DFT results

LaPdFeGe2 (F222) by DFT (PBEsol) → total spin moment 0.00 μB/formula unit
BiMnSe3 (P21/m) by DFT (PBEsol) → total spin moment 2.96 μB/formula unit
Y5Ru2O12 (C2/m) by DFT (r2SCAN) → total spin moment 0.00 μB/formula unit
CuNiF6 (R-3) by DFT (PBE) → total spin moment 1.00 μB/formula unit
Ta4H3 (I-43d) by DFT (r2SCAN) → total spin moment 0.00 μB/formula unit
VMnP2S6 (C2) by rVV10 (remark: another spin order may be lower) → total spin moment 2.0 μB/formula unit
Sc3Zr2N4 (C2/m) by DFT (r2SCAN) → total spin moment 0.00 μB/formula unit
MgFeF6 (P-1) by r2SCANh → total spin moment 0.00 μB/formula unit
cubic PbMn7O12 by DFT (r2SCAN) → total spin moment 27.0 μB/formula unit
Mo2SeS3 (P3m1) by HSE06+D3 → total spin moment 0.00 μB/formula unit
monoclinic chromous sulfide by hybrid DFT (HSE06) (remark: in its own antiferromagnetic order) → total spin moment 0.00 μB/formula unit
Hf5NiSb3 (P63/mcm) by r2SCAN+rVV10 → total spin moment 0.00 μB/formula unit